Calculated properties

crystal	symmetry	theory	result
Y2P	P-3m1	r2SCAN+rVV10	energy above hull 66 meV/atom; cohesive energy 5.27 eV/atom; states at Fermi level 0.63 per eV per atom; unenhanced Sommerfeld coefficient 4.41 mJ/(mol K²); density 4.15 g/cm³
VFe8	I4/mmm	DFT (r2SCAN)	energy above hull 11 meV/atom; cohesive energy 4.73 eV/atom; states at Fermi level 0.55 per eV per atom; unenhanced Sommerfeld coefficient 11.70 mJ/(mol K²); density 7.80 g/cm³
ZnMn3N2	P63/mmc, No. 194	DFT (r2SCAN)	energy above hull 38 meV/atom; cohesive energy 3.90 eV/atom; states at Fermi level 0.31 per eV per atom; unenhanced Sommerfeld coefficient 4.38 mJ/(mol K²); density 6.49 g/cm³
CuNbSe2	P63mc, No. 186	DFT (r2SCAN)	energy above hull 65 meV/atom; cohesive energy 4.55 eV/atom; states at Fermi level 0.03 per eV per atom; unenhanced Sommerfeld coefficient 0.28 mJ/(mol K²); density 6.92 g/cm³
Ti2GaC MAX phase	P63/mmc	DFT (r2SCAN)	energy above hull 0.0 meV/atom; cohesive energy 5.81 eV/atom; states at Fermi level 0.31 per eV per atom; unenhanced Sommerfeld coefficient 2.96 mJ/(mol K²); density 5.41 g/cm³
Ag5Br4Cl2	C2/m	r2SCAN+rVV10	energy above hull 52 meV/atom; cohesive energy 2.67 eV/atom; states at Fermi level 0.62 per eV per atom; unenhanced Sommerfeld coefficient 16.2 mJ/(mol K²); density 5.60 g/cm³
Rb2YOsO6	Fm-3m, No. 225	DFT (r2SCAN)	energy above hull 20 meV/atom; cohesive energy 5.17 eV/atom; states at Fermi level 0.37 per eV per atom; unenhanced Sommerfeld coefficient 8.6 mJ/(mol K²); density 6.31 g/cm³; formation energy with spin-orbit coupling -2.100 eV/atom
Y2IrPd	P4/mmm, No. 123	DFT (r2SCAN)	energy above hull 29 meV/atom; cohesive energy 5.76 eV/atom; states at Fermi level 0.63 per eV per atom; unenhanced Sommerfeld coefficient 5.96 mJ/(mol K²); density 9.55 g/cm³; formation energy with spin-orbit coupling -0.880 eV/atom
MgSc6Se8	Fm-3m	DFT (r2SCAN)	energy above hull 26 meV/atom; cohesive energy 4.91 eV/atom; states at Fermi level 0.34 per eV per atom; unenhanced Sommerfeld coefficient 11.9 mJ/(mol K²); density 4.77 g/cm³
Nb6InSi	Pm-3, No. 200	DFT (r2SCAN)	energy above hull 81 meV/atom; cohesive energy 5.91 eV/atom; states at Fermi level 1.30 per eV per atom; unenhanced Sommerfeld coefficient 24.56 mJ/(mol K²); density 8.24 g/cm³
VTcSe4	Cm, No. 8	r2SCAN+rVV10	energy above hull 57 meV/atom; cohesive energy 4.40 eV/atom; states at Fermi level 0.35 per eV per atom; unenhanced Sommerfeld coefficient 4.92 mJ/(mol K²); density 6.34 g/cm³
TiTa2Ir	Ama2, No. 40	DFT (r2SCAN)	energy above hull 0.0 meV/atom; cohesive energy 7.51 eV/atom; states at Fermi level 0.63 per eV per atom; unenhanced Sommerfeld coefficient 5.96 mJ/(mol K²); density 15.18 g/cm³; formation energy with spin-orbit coupling -0.603 eV/atom